DFT results

According to r2SCAN meta-GGA, hexagonal Ca2Pt6Si3 (P-62m) has a colour CIELAB (L*) of 76, a colour CIELAB (a*) of 4, a colour CIELAB (b*) of 0.00 and a colour CIELAB (C*) of 4.
According to r2SCAN meta-GGA, Ba3Pd2 (R-3c) has a states at the Fermi level per eV per atom of its element (Ba 5d) of 0.53 and a states at the Fermi level per eV per atom of its element (Pd 4d) of 0.043.
At the MACE-MPA-0 (machine-learned potential) level, Sr2ZnO2I2 (C2/m) shows a volume of 25.3 Å³ per atom.
According to r2SCAN with HSE06 band edges, lithium at the magnesium position in orthorhombic Mg2(BO3)F (Pnma) (4c position, (x, y, z) = (0.13, 0.25, 0.57), growth chemical potentials minimizing the defect's E_form) (remark: further charges may be stable) has a formation energy with Fermi level in mid gap of -0.67 eV.